Calculated properties

## orthorhombic Sn2 Ta1 (space group Fddd, #70), (111) slab
r2SCAN meta-GGA results
surface energy σ: 1.22 J/m2